Computed values

r2SCAN predicts that monoclinic Cs2Rb4Be2O5 in C2/m has a splitting of the top two valence bands of 0.01 eV.

r2SCAN predicts that monoclinic Na2TeO3 in P21/c has a splitting of the top two valence bands of 0.17 eV.

r2SCAN predicts that Cu7PS6 in P213 has a splitting of the top two valence bands of 0.00 eV.

r2SCAN predicts that trigonal CaPtF6 in P-31c has a splitting of the top two valence bands of 0.02 eV.

r²SCAN+rVV10 gives monoclinic Ba4AsSe2I in P2/m a splitting of the top two valence bands of 0.18 eV.

r²SCAN+rVV10 gives Cs2Pm2ZrS6 in C2/m a splitting of the top two valence bands of 0.00 eV.

r²SCAN+rVV10 gives hexagonal FrAs4O6Cl in P6/mmm a splitting of the top two valence bands of 0.22 eV.

r²SCAN+rVV10 predicts that 3R-WS2 in R3m has a splitting of the top two valence bands of 2.29 eV.

r²SCAN+rVV10 gives triclinic RbPaH2Cl8 in P-1 a splitting of the top two valence bands of 0.03 eV.

r2SCAN gives layered perovskite KLaTiO4 a splitting of the top two valence bands of 0.10 eV.

r²SCAN+rVV10 predicts that monoclinic NaIn(IO3)4 in P21/c has a splitting of the top two valence bands of 0.00 eV.

r²SCAN+rVV10 gives monoclinic Cs3Ta2AsS11 in P21/c a splitting of the top two valence bands of 0.00 eV.

r2SCAN gives triclinic Ca10Al3Ti4Ta3Si10O50 in P-1 a splitting of the top two valence bands of 0.01 eV.

r2SCAN predicts that monoclinic YGeF7 in P21/c has a splitting of the top two valence bands of 0.00 eV.

r²SCAN+rVV10 predicts that tetragonal TlHg6Se4Br5 in I4/m has a splitting of the top two valence bands of 0.10 eV.

r²SCAN+rVV10 gives monoclinic RbSnCl2F in P21/m a splitting of the top two valence bands of 0.26 eV.

r²SCAN+rVV10 predicts that monoclinic Sr(NH3)2I2 in C2/m has a splitting of the top two valence bands of 0.20 eV.

r2SCAN predicts that monoclinic SrSF in C2/m has a splitting of the top two valence bands of 0.16 eV.

r²SCAN+rVV10 gives triclinic AuAsS4 in P-1 a splitting of the top two valence bands of 0.44 eV.

r²SCAN+rVV10 predicts that triclinic C11H16N2O5S in P-1 has a splitting of the top two valence bands of 0.02 eV.

r²SCAN+rVV10 gives trigonal Li2SnCl6 in P-31m a splitting of the top two valence bands of 0.01 eV.

r2SCAN predicts that monoclinic Y4N2S3 in C2/c has a splitting of the top two valence bands of 0.14 eV.

r2SCAN gives triclinic Ca4Ti4GeSi3O20 in P1 a splitting of the top two valence bands of 0.05 eV.

r²SCAN+rVV10 predicts that triclinic CuC3H6S3I in P-1 has a splitting of the top two valence bands of 0.23 eV.